First-principles data

AuCa$_2$As (Fm$\bar{3}$m) / DFT-r2SCAN / phonon entropy at 50 K 31.6 J/(mol K) / phonon entropy at 100 K 74.8 J/(mol K) / phonon entropy at 200 K 134.8 J/(mol K) / phonon entropy at 298 K 172.4 J/(mol K) / phonon entropy at 600 K 241.2 J/(mol K) / phonon entropy at 1000 K 292.0 J/(mol K)
BiNaCs$_2$ (P6$_3$/mmc) / r²SCAN+rVV10 / phonon entropy at 50 K 61.6 J/(mol K) / phonon entropy at 100 K 118.8 J/(mol K) / phonon entropy at 200 K 184.4 J/(mol K) / phonon entropy at 298 K 223.6 J/(mol K) / phonon entropy at 600 K 293.2 J/(mol K) / phonon entropy at 1000 K 344.0 J/(mol K)
pyrochlore Gd$_2$Ge$_2$O$_7$ / DFT-r2SCAN / phonon entropy at 50 K 13 J/(mol K) / phonon entropy at 100 K 47 J/(mol K) / phonon entropy at 200 K 129 J/(mol K) / phonon entropy at 298 K 202 J/(mol K) / phonon entropy at 600 K 365 J/(mol K) / phonon entropy at 1000 K 498 J/(mol K)
UBa$_2$Cs$_2$S$_6$ (C2/m) / r²SCAN+rVV10 / phonon entropy at 50 K 79 J/(mol K) / phonon entropy at 100 K 183 J/(mol K) / phonon entropy at 200 K 334 J/(mol K) / phonon entropy at 298 K 436 J/(mol K) / phonon entropy at 600 K 622 J/(mol K) / phonon entropy at 1000 K 761 J/(mol K)
Eu$_2$KI$_5$ (P2$_1$/c) / r²SCAN+rVV10 / phonon entropy at 50 K 101.6 J/(mol K) / phonon entropy at 100 K 213.6 J/(mol K) / phonon entropy at 200 K 344.8 J/(mol K) / phonon entropy at 298 K 423.2 J/(mol K) / phonon entropy at 600 K 561.6 J/(mol K) / phonon entropy at 1000 K 663.2 J/(mol K)
NbMn$_2$Se$_6$ (C2/m) / r²SCAN+rVV10 / phonon entropy at 50 K 43.2 J/(mol K) / phonon entropy at 100 K 122.4 J/(mol K) / phonon entropy at 200 K 247.5 J/(mol K) / phonon entropy at 298 K 330.3 J/(mol K) / phonon entropy at 600 K 482.4 J/(mol K) / phonon entropy at 1000 K 596.7 J/(mol K)
beta-GaNaO$_2$ / DFT-r2SCAN / phonon entropy at 50 K 5.2 J/(mol K) / phonon entropy at 100 K 20.8 J/(mol K) / phonon entropy at 200 K 54.8 J/(mol K) / phonon entropy at 298 K 83.2 J/(mol K) / phonon entropy at 600 K 144.0 J/(mol K) / phonon entropy at 1000 K 192.4 J/(mol K)
LiTl2CuSe4 (I-4) / r²SCAN+rVV10 / phonon entropy at 50 K 64.0 J/(mol K) / phonon entropy at 100 K 140.8 J/(mol K) / phonon entropy at 200 K 252.0 J/(mol K) / phonon entropy at 298 K 325.6 J/(mol K) / phonon entropy at 600 K 460.8 J/(mol K) / phonon entropy at 1000 K 561.6 J/(mol K)